DFT results

Formula; Symmetry; System; Method; Remark; Result
rhombohedral GaO6Sc3; R-3, No. 148; zirconium-for-scandium substitution (ZrSc); r2SCAN with HSE06 band edges; further charges may be stable; photoluminescence linewidth at 300 K for recombination of a valence-band hole with the defect in charge state 0 0.61 eV
orthorhombic CN4Si2; Aea2, No. 41; tantalum-for-carbon substitution (TaC); HSE06; -; photoluminescence linewidth at 300 K for recombination of a valence-band hole with the defect in charge state 0 1.01 eV
Ba4Ti3O10; Fmm2; N on O's site, site 8d at 0.24 0 0.27; r2SCAN with HSE06 band edges; -; emission FWHM at 300 K for electron capture in charge state 0 0.67 eV
orthorhombic BiInS3; Pnma, No. 62; indium vacancy (VIn); r2SCAN+rVV10 with HSE06 band edges; further charges may be stable; emission FWHM at 300 K for electron capture in charge state -2 0.33 eV
triclinic KLi4NbO5; P-1, No. 2; fluorine-for-oxygen substitution (FO), Wyck. 2i, x/a = 0.47, y/b = 0.16, z/c = 0.78; r2SCAN with HSE06 band edges; further charges may be stable; photoluminescence linewidth at 300 K for recombination of a valence-band hole with the defect in charge state 0 0.72 eV
triclinic ordered Ga1.75Al0.25O3; P-1, No. 2; oxygen self-interstitial (O(i)); r2SCAN with HSE06 band edges; further charges may be stable; photoluminescence linewidth at 300 K for recombination of a valence-band hole with the defect in charge state -2 0.72 eV
monoclinic ordered Hf0.5Ti0.5O2; P2/c, No. 13; fluorine-for-oxygen substitution (FO), 4g (0.24, 0.08, 0.59); r2SCAN with HSE06 band edges; further charges may be stable; photoluminescence linewidth at 300 K for recombination of a valence-band hole with the defect in charge state 0 0.62 eV
strontium yttrium oxide (SrY2O4); Cmcm, #63; manganese-on-yttrium substitution; r2SCAN with HSE06 band edges; further charges may be stable; emission FWHM at 300 K for electron capture in charge state +1 0.77 eV
Li3NbO4; P2/c; interstitial O; r2SCAN with HSE06 band edges; -; photoluminescence linewidth at 300 K for recombination of a valence-band hole with the defect in charge state -2 0.79 eV
tetragonal AgK5O2S; P4/mmm, No. 123; nitrogen-for-oxygen substitution (NO); r2SCAN+rVV10 with HSE06 band edges; -; photoluminescence linewidth at 300 K for recombination of a valence-band hole with the defect in charge state -1 0.45 eV
β-strontium orthosilicate; P2_1/c, No. 14; nitrogen-for-oxygen substitution (NO), Wyckoff 4e, x = 0.29, y = 0.0, z = 0.57; r2SCAN with HSE06 band edges; -; emission FWHM at 300 K for electron capture in charge state 0 0.76 eV
Au3ScO6; P-1; Cl on O's site, site 2i at 0.24 0.69 0.15; r2SCAN with HSE06 band edges; -; photoluminescence linewidth at 300 K for recombination of a valence-band hole with the defect in charge state 0 0.36 eV